r²SCAN+rVV10 predicts that BaBr2P2Sr3 (space group Cm) has an energy above hull of 7 meV/atom, a cohesive energy of 4.09 eV/atom and a density of 3.95 g/cm³.
r²SCAN+rVV10 predicts that C6H20Cl2N4O4S (space group C2/c) has an energy above hull of 286 meV/atom, a cohesive energy of 3.85 eV/atom and a density of 1.60 g/cm³.
r²SCAN+rVV10 gives SrAg2PbCl6 (strontium silver lead chloride) (space group R-3) an energy above hull of 73 meV/atom, a cohesive energy of 3.44 eV/atom, a density of 4.23 g/cm³ and a formation energy with spin-orbit coupling of -1.481 eV/atom.
r²SCAN+rVV10 predicts that B2O6SnTl2 (space group R-3m) has an energy above hull of 37 meV/atom, a cohesive energy of 5.38 eV/atom, a density of 7.08 g/cm³ and a formation energy with spin-orbit coupling of -1.904 eV/atom.
r²SCAN+rVV10 predicts that KTl3Br6 (space group P21/c) has an energy above hull of 18 meV/atom, a cohesive energy of 2.70 eV/atom, a density of 5.58 g/cm³ and a formation energy with spin-orbit coupling of -0.968 eV/atom.
r2SCAN predicts that Ag2ZnF8 (silver zinc fluoride) (space group P4/mcc) has an energy above hull of 28 meV/atom, a cohesive energy of 2.83 eV/atom and a density of 4.89 g/cm³.
r²SCAN+rVV10 gives RbKPb2As2 (space group P3m1) an energy above hull of 0.0 meV/atom, a cohesive energy of 2.80 eV/atom, a density of 5.68 g/cm³ and a formation energy with spin-orbit coupling of -0.442 eV/atom.
r2SCAN gives Ba2NNpO3 (space group Immm) an energy above hull of 11 meV/atom, a cohesive energy of 5.84 eV/atom, a density of 7.44 g/cm³ and a formation energy with spin-orbit coupling of -2.752 eV/atom.
r²SCAN+rVV10 predicts that CsSrPrBr6 (cesium strontium praseodymium bromide) (space group P-31c) (remark: 4f levels left out) has an energy above hull of 74 meV/atom and a density of 3.63 g/cm³.
r²SCAN+U predicts that Ca2ClFeO3 (space group P4/nmm) has an energy above hull of 6 meV/atom and a density of 3.61 g/cm³.
r2SCAN gives Ba4Nb2TcO12 (barium niobium technetium oxide) (space group R3m) an energy above hull of 7 meV/atom, a cohesive energy of 6.13 eV/atom and a density of 6.30 g/cm³.
r2SCAN predicts that AgBi3O6 (silver bismuth oxide) (space group P2/m) has an energy above hull of 49 meV/atom, a cohesive energy of 3.64 eV/atom, a density of 9.01 g/cm³ and a formation energy with spin-orbit coupling of -0.825 eV/atom.
r²SCAN+rVV10 predicts that Br5Ca6Cl7 (space group Amm2) has an energy above hull of 15 meV/atom, a cohesive energy of 4.24 eV/atom and a density of 2.73 g/cm³.
r²SCAN+rVV10 gives KS2 (space group I-42d) an energy above hull of 9 meV/atom, a cohesive energy of 3.18 eV/atom and a density of 2.06 g/cm³.
r2SCAN gives FSSr (space group C2/m) an energy above hull of 14 meV/atom, a cohesive energy of 4.80 eV/atom and a density of 3.92 g/cm³.
r2SCAN gives Na3Pb2US6 (space group C2/m) an energy above hull of 0.0 meV/atom, a cohesive energy of 3.97 eV/atom, a density of 5.19 g/cm³ and a formation energy with spin-orbit coupling of -1.266 eV/atom.
r2SCAN gives Sr2LaPuO6 (strontium lanthanum plutonium oxide) (space group P2_1/c) an energy above hull of 5 meV/atom, a cohesive energy of 6.08 eV/atom, a density of 6.72 g/cm³ and a formation energy with spin-orbit coupling of -3.337 eV/atom.
Measurements on SnI2 (C2/m) find a cohesive energy of 2.27 eV per atom (heats of formation) and a formation enthalpy of -143.5 kJ/mol (298 K). Measurements on SnI2 (monoclinic, C2/m) find a density of 5285 kg/m³ (298 K). r²SCAN+rVV10 gives SnI2 (tin iodide) (space group P6_3mc) an energy above hull of 0.0 meV/atom, a cohesive energy of 2.65 eV/atom, a density of 5.07 g/cm³ and a formation energy with spin-orbit coupling of -0.503 eV/atom.
r²SCAN+rVV10 gives Zn3I2Cl4 (space group P-4m2) an energy above hull of 36 meV/atom, a cohesive energy of 2.60 eV/atom, a density of 3.98 g/cm³ and a formation energy with spin-orbit coupling of -1.132 eV/atom.
r²SCAN+rVV10 gives Rb2MoS3 (rubidium molybdenum sulfide) (space group P-1) an energy above hull of 26 meV/atom, a cohesive energy of 3.95 eV/atom and a density of 3.30 g/cm³.
r²SCAN+rVV10 predicts that C6H22N4O16P4Zn4 (space group P-1) has an energy above hull of 71 meV/atom, a cohesive energy of 4.38 eV/atom and a density of 2.74 g/cm³.
r2SCAN gives AgHgO8S2 (space group C2/m) an energy above hull of 21 meV/atom, a cohesive energy of 3.72 eV/atom, a density of 5.18 g/cm³ and a formation energy with spin-orbit coupling of -1.049 eV/atom.
r²SCAN+rVV10 gives Cs2SSe2V (space group C2/m) an energy above hull of 9 meV/atom, a cohesive energy of 3.84 eV/atom and a density of 3.97 g/cm³.
r2SCAN gives Rb3AgO3 (rubidium silver oxide) (space group P-1) an energy above hull of 0.0 meV/atom, a cohesive energy of 2.96 eV/atom and a density of 4.72 g/cm³.
r²SCAN+U gives FeMgO12P3Ti (space group R3c) an energy above hull of 3 meV/atom and a density of 3.17 g/cm³.
As measured, Rb2KVF6 (elpasolite, Fm-3m) has a density of 3.59 g/cm³ (powder). r²SCAN+U predicts that Rb2KVF6 (space group P-1) has an energy above hull of 0.0 meV/atom and a density of 3.58 g/cm³.
r²SCAN+rVV10 predicts that Na2Ce2USe6 (space group C2/m) has an energy above hull of 48 meV/atom, a cohesive energy of 4.82 eV/atom, a density of 5.37 g/cm³ and a formation energy with spin-orbit coupling of -1.801 eV/atom.
r2SCAN predicts that FH2RbSr (space group P4/mmm) has an energy above hull of 70 meV/atom, a cohesive energy of 3.12 eV/atom and a density of 2.97 g/cm³.
r2SCAN predicts that CaMg2Al2N4 (calcium magnesium aluminum nitride) (space group Cm) has an energy above hull of 8 meV/atom, a cohesive energy of 4.81 eV/atom and a density of 3.07 g/cm³.
r2SCAN predicts that K3NpF8 (potassium neptunium fluoride) (space group I4/mmm) has an energy above hull of 0.0 meV/atom, a cohesive energy of 4.57 eV/atom, a density of 4.13 g/cm³ and a formation energy with spin-orbit coupling of -3.425 eV/atom.
r2SCAN gives CHoN2O2Tm (space group P3m1) (remark: 4f levels left out) an energy above hull of 1 meV/atom and a density of 7.19 g/cm³.
r²SCAN+rVV10 predicts that C13H9BrN4 (space group Cc) has an energy above hull of 318 meV/atom, a cohesive energy of 5.17 eV/atom and a density of 1.73 g/cm³.